orthorhombic Ca2Si [Pnma] by WC => unit cell volume (12 atoms) 321.7 Å³
tetragonal Nb2P3Ta [I4/mmm, no. 139] by GGA-PBEsol => unit cell volume 190.2 Å³, number of formula units Z 2, volume per atom 15.85 Å³
BaBi2Te4 [R-3m] by DFT-LDA => cell volume (hexagonal axes) 740.3 Å³, number of formula units Z 3
monoclinic LuMg3N3O3Sc2 [C2/m, no. 12] by SevenNet-l3i5 (machine-learned potential) => unit cell volume (Z = 2) 268.0 Å³, volume per atom 11.17 Å³
K2SnSi2O7 [R-3] by r2SCAN+rVV10 => cell volume V (hexagonal axes, 36 atoms) 481.0 Å³
monoclinic CeNaP2Se6 [P2_1/c, no. 14] by MS2 => unit cell volume (40 atoms) 1033 Å³
cubic BCo2S4 [Fd-3m, no. 227] by GGA-PBE => unit-cell volume 754.3 Å³, number of atoms in the cell 56, volume per atom 13.47 Å³
trigonal AlHfN3Zr [P3m1, no. 156] by GGA-PBE => unit cell volume (Z = 1) 65.51 Å³
cubic AlMoNiW [F-43m, no. 216] by MACE-MPA-0 (machine-learned potential) => volume of the conventional unit cell (16 atoms) 225.1 Å³
cubic F6GaPa [Fm-3m, no. 225] by r²SCAN => cell volume 824.3 Å³, number of formula units Z 4
monoclinic AlGa3N4 [Pm, no. 6] by GFN1-xTB (tight binding) => conventional cell volume 102.4 Å³, number of formula units Z 1
monoclinic O6Sr2WZn [P2_1/c, no. 14] by PET-MAD-S 1.6 (machine-learned potential) => volume of the unit cell (20 atoms) 250.0 Å³